According to hybrid DFT (HSE06), BeHg₃TeS₃ (space group R3m, rhombohedral) has a unit cell volume (hexagonal axes, Z = 3) of 592.5 Å³.

At the DFT (r2SCAN) level, Ba₂SrS₃ (space group P3̄m1, trigonal) shows a unit cell volume (6 atoms) of 187.4 Å³.

At the hybrid DFT (HSE06) level, Tl₃Bi₃Te₅Se (space group Cm, monoclinic) shows a volume of the unit cell (24 atoms) of 841.5 Å³.

According to r2SCAN+U, MnFe₂IrO₆ (space group R3̄, rhombohedral) has a conventional cell volume (hexagonal axes, 60 atoms) of 635.4 Å³ and a volume per atom of 10.59 Å³.

At the MACE-MPA-0 (machine-learned potential) level, Cs₃La₃Te₅S (space group Cm, monoclinic) shows a volume of the conventional unit cell (Z = 2) of 1029 Å³.

According to LAK, Al (space group Fm-3m) has a cell volume V (4 atoms) of 63.28 Å³.

At the r2SCAN+U level, Co₁₀SnGe₂O₁₆ (space group R3̄m, rhombohedral) shows a unit-cell volume (hexagonal axes) of 910.0 Å³ and a number of atoms in the cell of 87.

At the HSE12 level, Ru₃Al₂Si (space group P4/mmm, tetragonal) shows a cell volume of 76.12 Å³, a number of atoms in the cell of 6 and a volume per atom of 12.69 Å³.

According to hybrid DFT (HSE06), TiIrCu₂ (space group P4/nmm, tetragonal) has a conventional cell volume (Z = 2) of 108.5 Å³.

According to DFT (r2SCAN), AlTiSbO₆ (space group P4₂nm, tetragonal) has a unit cell volume (18 atoms) of 185.2 Å³.

According to DFT (r2SCAN), V3Ni12Al (space group P-6m2) has a cell volume of 174.1 Å³, a number of atoms in the cell of 16 and a volume per atom of 10.88 Å³.

According to DFT (PBEsol), LiGeBiSe₃ (space group Cm, monoclinic) has a unit cell volume of 1104 Å³ and a number of formula units Z of 8.

According to DFT (LDA), HfMoSi₂C₄ (space group P3m1, trigonal) has a cell volume V of 95.04 Å³ and a number of formula units Z of 1.

At the DFT (r2SCAN) level, beta′-ZnAg (space group Pm3̄m, cubic) shows a unit cell volume of 31.05 Å³ and a number of formula units Z of 1.

At the PET-OMat-S (machine-learned potential) level, Pb₂BiTaO₆ (space group Amm2, orthorhombic) shows a unit cell volume of 358.4 Å³ and a number of atoms in the cell of 20.

According to DFT (PBEsol), Fe₅CoSi₂ (space group P4̄m2, tetragonal) has a unit cell volume of 84.37 Å³ and a number of formula units Z of 1.

According to DFT (PBE), LaMgSnH (space group P6̄m2, hexagonal) has a unit-cell volume (Z = 1) of 85.48 Å³.

According to rVV10, Hf₄ZrSSe₉ (space group P3m1, trigonal) has a cell volume V of 382.8 Å³ and a number of formula units Z of 1.

According to DFT (r2SCAN), Ti₄CrWAl₄ (space group P4/m, tetragonal) has a unit cell volume of 163.9 Å³ and a number of formula units Z of 1.

At the DFT (r2SCAN) level, La₂Mg₁₅Ag₂ (space group R3̄m, rhombohedral) shows a volume of the unit cell (hexagonal axes) of 1357 Å³ and a number of atoms in the cell of 57.

According to r2SCAN+rVV10, KSnBi (space group P63mc) has a unit cell volume of 226.5 Å³ and a number of atoms in the cell of 6.

At the DFT (PBEsol) level, cubic BaSnO3 (space group Pm-3m) shows a conventional cell volume (5 atoms) of 70.03 Å³.

According to r2SCAN+rVV10, Na₄Pt₂Be (space group I4/mmm, tetragonal) has a volume of the conventional unit cell (Z = 2) of 310.0 Å³ and a volume per atom of 22.14 Å³.

According to DFT (PBEsol), TaV₂Si₃C₆ (space group P3m1, trigonal) has a volume of the conventional unit cell (Z = 1) of 134.1 Å³.